DFT results

[DFT-r2SCAN] monoclinic Fe2S3N [C2/m], C2/m ordering, 0% unlike pairs: mean atomic volume = 13.0 Å³/atom
[DFT-r2SCAN] monoclinic Be2MgTeO6 [C2/c]: energy above the convex hull = 66 meV/atom, cohesive energy of the solid = 5.06 eV/atom, ρ = 4.36 g/cm³, formation energy with SOC = -2.192 eV/atom